Computed values

MoPdSe4 in P21/c / r²SCAN / unit cell volume (12 atoms): 235.6 Å³
AgSn4 in I4/mmm / PET-OMat-S (machine-learned potential) / unit cell volume: 257.9 Å³ / number of formula units Z: 2
GeSi3C3Sn in No. 156 / PBEsol / unit cell volume: 111.1 Å³ / number of formula units Z: 1 / volume per atom: 13.89 Å³
OsAlO4 in No. 65 / r²SCAN / volume of the conventional unit cell (12 atoms): 118.4 Å³
Cs2CN2 in C2/m / MACE-MPA-0 (machine-learned potential) / cell volume: 256.2 Å³ / number of atoms in the cell: 10
Au3RbPI in No. 156 / PBE / conventional cell volume: 210.7 Å³ / number of atoms in the cell: 6
AuLa2LiO2Se2 in No. 115 / PBEsol / volume of the unit cell: 149.0 Å³ / number of formula units Z: 1
BaAuNaTeSe in No. 3 / r²SCAN / unit-cell volume: 330.3 Å³ / number of atoms in the cell: 10